tetragonal AgBiOTe (space group P4/nmm, No. 129) (strained +1.5% in shear between [001] and [110]) was studied in DFT-r2SCAN (remark: doubtful: the cell may not be fully relaxed), where its τ_shear equals 0.367 GPa.